Calculated properties

Compound & Space group & Method & Result \\
\hline
CaSiH & R-3m & DFT (r2SCAN) & calculated density 2.15 g/cm3; E_coh 3.56 eV atom⁻¹; density of states at the Fermi energy 0.129 per eV per atom \\
tetragonal ThSn2O4 (thorium tin oxide) & I4/mmm, no. 139 & r²SCAN+rVV10 & calculated density 7.74 g/cm3; decomposition energy (negative if stable) 74 meV atom⁻¹; E_coh 6.11 eV atom⁻¹ \\
lone Sn in HfO2, 5 nm on 4 nm of SiO2 & - & VASP (PBEsol, Makov-Payne) & E_binding 0.000 eV; memory window (MW) 3.50 V; log10 retention time (s) 7.84; base-10 logarithm of the erase time t_erase in s -3.66 \\
monoclinic RbHgF3 (rubidium mercury fluoride) & P21/m, no. 11 & DFT (r2SCAN) & decomposition energy (negative if stable) 69 meV atom⁻¹ \\